{"compound": "PtV2S6", "space_group": "C2/m", "system": "at 3 GPa", "method": "PBEsol+DMFT", "electronic specific heat coefficient C_el/T [mJ/(mol K²)]": 4.716}
{"compound": "Ti3FeAl4", "space_group": "P4/mmm, No. 123", "system": "constrained to the Mn3FeAl4 lattice", "method": "PBEsol+DMFT", "electronic specific heat coefficient C_el/T [mJ/(mol K²)]": 20.584}
{"compound": "Zr4NiP", "space_group": "P4/mcc, No. 124", "system": "(101) surface plane, slab thickness = 4.1 Å", "method": "PBEsol+DMFT", "electronic specific heat coefficient C_el/T [mJ/(mol K²)]": 16.446}
{"compound": "VHfTaS6", "space_group": "R-3, No. 148", "system": "ordered, space group R-3, 0% unlike pairs", "method": "PBEsol+DMFT", "electronic specific heat coefficient C_el/T [mJ/(mol K²)]": 30.132}
{"compound": "Cr4Al3", "space_group": "I4/mmm", "system": "-0.8% biaxial strain in the (001) plane", "method": "PBEsol+DMFT", "electronic specific heat coefficient C_el/T [mJ/(mol K²)]": 31.535}
{"compound": "rocksalt columbium carbide (NbC)", "system": "+1.6% (110) biaxial strain", "method": "PBEsol+DMFT", "electronic specific heat coefficient C_el/T [mJ/(mol K²)]": 1.894, "expt.": "unstrained NbC (Fm-3m): Sommerfeld coefficient 2.84 mJ/(mol K²) (nearly stoichiometric composition)"}
{"compound": "Ni6InGaN", "space_group": "F-43m, No. 216", "method": "PBEsol+DMFT", "electronic specific heat coefficient C_el/T [mJ/(mol K²)]": 13.545}
{"compound": "VTe2", "space_group": "P-6m2", "system": "+2% biaxial strain in the (0001) plane, other dimensions held", "method": "PBEsol+DMFT", "electronic specific heat coefficient C_el/T [mJ/(mol K²)]": 22.566}
{"compound": "BaMg2LaFe", "space_group": "P4/mmm, No. 123", "system": "ordered, space group P4/mmm", "method": "PBEsol+DMFT", "electronic specific heat coefficient C_el/T [mJ/(mol K²)]": 13.410}
{"compound": "Mg2V3O8", "space_group": "P6_3mc, No. 186", "method": "PBEsol+DMFT", "electronic specific heat coefficient C_el/T [mJ/(mol K²)]": 107.58}
{"compound": "TiCoAl2", "space_group": "P4/mmm, No. 123", "method": "PBEsol+DMFT", "electronic specific heat coefficient C_el/T [mJ/(mol K²)]": 13.132}
{"compound": "Co4Hf3V", "space_group": "Im-3m, No. 229", "method": "PBEsol+DMFT", "electronic specific heat coefficient C_el/T [mJ/(mol K²)]": 81.84}
{"compound": "ScCu7O12", "space_group": "Im-3, No. 204", "method": "PBEsol+DMFT", "electronic specific heat coefficient C_el/T [mJ/(mol K²)]": 26.70}
{"compound": "orthorhombic Ti3Sn", "method": "PBEsol+DMFT", "electronic specific heat coefficient C_el/T [mJ/(mol K²)]": 10.584}
{"compound": "TiSnS2Se2", "space_group": "P-3m1, No. 164", "method": "PBEsol+DMFT", "electronic specific heat coefficient C_el/T [mJ/(mol K²)]": 1.344}
{"compound": "Ti2PtAl3", "space_group": "Cmmm, No. 65", "system": "(010) surface plane, slab thickness = 12.0 Å", "method": "PBEsol+DMFT", "electronic specific heat coefficient C_el/T [mJ/(mol K²)]": 19.146}
{"compound": "NiPdZn10", "space_group": "Imm2, No. 44", "system": "+2.25% strain applied along the [010] axis", "method": "PBEsol+DMFT", "electronic specific heat coefficient C_el/T [mJ/(mol K²)]": 8.64}
{"compound": "MoRu", "space_group": "Pmma, No. 51", "system": "constrained to the MoPt lattice", "method": "PBEsol+DMFT", "electronic specific heat coefficient C_el/T [mJ/(mol K²)]": 7.854}
{"compound": "Co4PdPt3", "space_group": "Cm, No. 8", "system": "+0.75% [100]/[010] shear strain", "method": "PBEsol+DMFT", "electronic specific heat coefficient C_el/T [mJ/(mol K²)]": 148.16}
{"compound": "YNiGa2", "space_group": "Cmcm, No. 63", "method": "PBEsol+DMFT", "electronic specific heat coefficient C_el/T [mJ/(mol K²)]": 3.620}
{"compound": "NiAl5", "space_group": "P4/mmm, No. 123", "method": "PBEsol+DMFT", "electronic specific heat coefficient C_el/T [mJ/(mol K²)]": 5.460}
{"compound": "Nb2WTiO8", "space_group": "Cmmm, No. 65", "system": "(010) surface plane, slab thickness = 10.3 Å", "method": "PBEsol+DMFT", "electronic specific heat coefficient C_el/T [mJ/(mol K²)]": 16.13}
{"compound": "NdVO3", "space_group": "Pm-3m", "method": "PBEsol+DMFT", "electronic specific heat coefficient C_el/T [mJ/(mol K²)]": 22.105}
{"compound": "CaRh3Ga2", "space_group": "P6/mmm, No. 191", "method": "PBEsol+DMFT", "electronic specific heat coefficient C_el/T [mJ/(mol K²)]": 7.956}